Simulation summary

monoclinic InGaZnO4 (IGZO) (P2/m), hydrogen-vacancy pair (H_i–V_In), chemically ordered alloy by HSE06 => complex binding energy (energy released on pairing) for Fermi energy at mid-gap 2.42 eV, complex binding energy (energy released on pairing) for Fermi energy at the conduction band edge 2.42 eV
α-quartz silica, oxygen-sulfur pair (O_i–S_O) by r2SCAN => complex binding energy (energy released on pairing) for (S_O–O_i)⁺¹ from S_O⁺¹ + O_i⁰ 3.48 eV, complex binding energy (energy released on pairing) for (S_O–O_i)⁰ from S_O⁰ + O_i⁰ 2.71 eV, complex binding energy (energy released on pairing) for (S_O–O_i)⁻² from S_O⁰ + O_i⁻² 1.00 eV
HfO2 (Pca21), Zr on Hf's site next to Zr on Hf's site by r2SCAN => complex binding energy (energy released on pairing) for (Zr_Hf–Zr_Hf)⁰ from Zr_Hf⁰ + Zr_Hf⁰ 0.00 eV, complex binding energy (energy released on pairing) for (Zr_Hf–Zr_Hf)⁻¹ from Zr_Hf⁻¹ + Zr_Hf⁰ 0.15 eV
beta-Ga2O3 (C2/m), Be on Ga's site next to N on O's site by HSE06 (remark: Be_Ga–N_O(+4) has rearranged away from the named sites; Be_Ga–N_O(+4) may not be converged; the host may rearrange around Be_Ga–N_O(+4)) => complex binding energy (energy released on pairing) for (Be_Ga–N_O)⁺⁴ from Be_Ga⁰ + N_O⁺⁴ 2.36 eV
alpha-Al2O3 (R-3c), C on O's site next to interstitial Cu by r2SCAN (remark: C_O–Cu_i(+4) may not be converged; a level of C_O–Cu_i may be missing) => complex binding energy (energy released on pairing) for (C_O–Cu_i)⁺⁴ from C_O⁺² + Cu_i⁺² 0.46 eV
diamond cubic silicon (Fd-3m), zinc-selenium pair (Zn_Si–Se_Si) by HSE06 => complex binding energy (energy released on pairing) for Fermi energy at the valence band edge 1.61 eV, complex binding energy (energy released on pairing) for Fermi energy at mid-gap 2.42 eV, complex binding energy (energy released on pairing) for Fermi energy at the conduction band edge 1.66 eV, complex binding energy (energy released on pairing) for neutral pair from neutral constituents 3.01 eV
zircon-type ZrSiO4, lanthanum-aluminum pair (La_Zr–Al_Si) by r2SCAN => complex binding energy (energy released on pairing) for (Al_Si–La_Zr)⁻¹ from Al_Si⁰ + La_Zr⁻¹ -0.04 eV, complex binding energy (energy released on pairing) for (Al_Si–La_Zr)⁻² from Al_Si⁻¹ + La_Zr⁻¹ -0.42 eV
wurtzite beryllium oxide, oxygen divacancy (V_O–V_O) by PBE0 => complex binding energy (energy released on pairing) for (V_O–V_O)⁺² from V_O⁺¹ + V_O⁺¹ 0.15 eV, complex binding energy (energy released on pairing) for (V_O–V_O)⁺¹ from V_O⁰ + V_O⁺¹ 0.23 eV, complex binding energy (energy released on pairing) for (V_O–V_O)⁰ from V_O⁰ + V_O⁰ 0.16 eV, complex binding energy (energy released on pairing) for (V_O–V_O)⁻¹ from V_O⁻¹ + V_O⁰ 0.92 eV, complex binding energy (energy released on pairing) for (V_O–V_O)⁻² from V_O⁻² + V_O⁰ 1.22 eV